Calculated properties

| Crystal | Space group | Case | Theory | Thermoelectric power (TEP) at 900 K with doping of 1e+18 per cubic centimetre [uV/K] | Thermoelectric power (TEP) at 900 K with doping of 1e+19 per cubic centimetre [uV/K] | Thermoelectric power (TEP) at 900 K with doping of 1e+20 per cubic centimetre [uV/K] | Thermoelectric power (TEP) at 900 K with doping of 1e+21 per cubic centimetre [uV/K] |
|---|---|---|---|---|---|---|---|
| ZnGa2Se2S2 | C2 | holes | r2SCAN + SOC | 734 | 536 | 343 | 173 |
| AuIn5S8 | F-43m | holes | HSE06 + SOC | -220 | 32 | 398 | 214 |